DFT results

Q: What does HSE06 give for Pb4Hf3TeO13 in R3m?
A: The net moment per formula unit is 0.00 μB.

Task: estimate the r2SCAN+rVV10 result for Na3AlF6 (sodium aluminum hexafluoride) in R-3.
Answer: net moment per formula unit 0.00 μB

Q: What does r2SCAN give for Li3SbO4 (lithium orthoantimonate) in I-43m?
A: The net moment per formula unit is 0.00 μB.

Task: estimate the HSE12s result for MnCoPd2Ni8 in P-1 (remark: another spin order may be lower).
Answer: net moment per formula unit 14.81 μB

Task: estimate the PBEsol result for NbMo3O8 in C222 (remark: doubtful: the run may have ended in a false, metastable or unconverged electronic or spin state; another spin order may be lower).
Answer: net moment per formula unit 3.83 μB

Task: estimate the HSEsol result for BeCd8Mg7Se8S8 in Cm.
Answer: net moment per formula unit 0.00 μB

Q: What does r2SCAN give for Co4Nd2CaSr in Pmm2 (remark: 4f moments left out; the magnetic order is undecided)?
A: The net moment per formula unit is 6.4 μB.

Q: What does r2SCAN+rVV10 give for CdP2 (cadmium diphosphide) in I4_122?
A: The net moment per formula unit is 0.00 μB.